First-principles data

Hg2GeSiP4 in I-4, C substituting for P, 1 in 20 by r²SCAN+rVV10+SOC (remark: doubtful: it includes the strain energy of another functional's geometry) => substitution energy 2.56 eV
La4CICl4 in C2/m by r²SCAN+rVV10 => computed bandgap 0.00 eV
Li3LaAs2 in P-3m1, #164 by r²SCAN => computed bandgap 0.78 eV
Bi1.867Ga0.133Te3 in R-3m, #166, random mixed crystal by r²SCAN+rVV10 => atomic volume 34.8 Å³/atom
A15 Mo3Ge in Pm-3n, Au substituting for Mo, 1 in 24 by r²SCAN => DOS near E_F (about ±0.4 eV) 0.529 states/eV per atom
C26H16Te2 in P2/c by r²SCAN+D4 => computed bandgap 2.28 eV
Bi3O2S3 in I4/mmm, #139 by r²SCAN and r²SCAN+rVV10 (remark: has imaginary modes) => high-frequency relative permittivity 12.0, lattice contribution to the permittivity ε_latt 87.5, optical refractive index 3.47, birefringence δ 0.815, sub-bandgap reflectance 0.305, electronic polarizability 30.8 Å³ per formula unit
o-Zr3N4 by r²SCAN => static dielectric constant κ 57.0 [measured: Zr3N4 (amorphous): static permittivity = 36 (film, grown by atomic layer deposition)]
Cs2NaGdH6 in Fm-3m by r²SCAN+rVV10 (remark: the magnetic order is undecided) => largest atomic magnetic moment 6.84 μB, net magnetization 0.00 T, lowest energy among non-FM spin configurations, referenced to FM 0.0 meV per magnetic atom
Ba7Ca2Mn3V2O20 in R-3m, #166 by r²SCAN+U => Pugh ratio (K/G) 2.00, longitudinal sound velocity 5.47 km s⁻¹, transverse speed of sound 3.00 km s⁻¹, v_m 3.34 km s⁻¹, characteristic Debye temperature Θ 404 K, κ_min 1.1 W/(m K)
Ti4Mn4Al in R-3, #148 by PBEsol => heat of formation -0.25 eV per atom
NaMnIO6 in P312, #149 by r²SCAN+U (remark: the magnetic order is undecided) => largest atomic magnetic moment 2.62 μB, net magnetization 0.31 T, lowest energy among non-FM spin configurations, referenced to FM 0.0 meV per magnetic atom
TiTl–a-HfO2 interface by r²SCAN (remark: a learned potential made the glass; this method failed a lab check: effective work function on HfO₂) => effective gate work function φ_m,eff 3.72 eV
Bi2SSe2 in R3m, #160, 2D slab, 3 layers by MACE-MPA-0+D3(BJ) (machine-learned potential) => energy of cleavage 0.35 J m⁻²
KCdAlP2 in P2/m, #10 by r²SCAN => net magnetic moment μ 0.00 μB per atom
SrGeOSe2 in P2_12_12_1, #19 by r²SCAN => highest linear electro-optical (Pockels) coefficient 1.01 pm/V, max. electro-optic FOM (n³r) 9.83 pm/V, max. EO figure of merit n³r/ε_r (ε_r parallel to the field) 1.03 pm/V
Y12Ni5Ga in Immm, #71 by r²SCAN => volume-normalized absorption cross section of a small nanosphere in water (400–700 nm) 18 μm²/μm³, volume-normalized absorption cross section of a small nanosphere in water (700–1350 nm) 5.2 μm²/μm³
Be5Ge2Si3N10 in P21 by r²SCAN => atomic volume 8.6 Å³/atom
ordered Cd0.75Zn0.25Te in Pmm2, #25 by MACE-MPA-0 (machine-learned potential) => atomic volume 34.9 Å³/atom
MnScSe3 in R-3, #148 by r²SCAN => principal EFG component V_zz at the Mn site 0.08 ×10²¹ V/m², EFG asymmetry parameter η at the Mn site 0.00, absolute value of the nuclear quadrupole coupling constant of manganese 0.666 MHz, highest NQR transition frequency for Mn 0.200 MHz, principal EFG component V_zz at the Sc site 0.10 ×10²¹ V/m², EFG asymmetry parameter η at the Sc site 0.00
Mg4ZnS3Se2 in R3m, #160 by PET-OMAD-S (machine-learned potential) => heat of formation -1.22 eV per atom
LiBaLaS3 in Pnma, #62 by r²SCAN+rVV10 => hole effective mass along the a axis 1.1 m_0, hole effective mass along c 1.3 m_0, effective hole mass parallel to b 1.8 m_0
Y2NiSi2 in C2/m, #12 by r²SCAN => single-crystal elastic constant C46 7.9 GPa
Ce2Zr2O7 pyrochlore by r²SCAN+U => site-resolved magnetic moment (Ce) 0.93 μB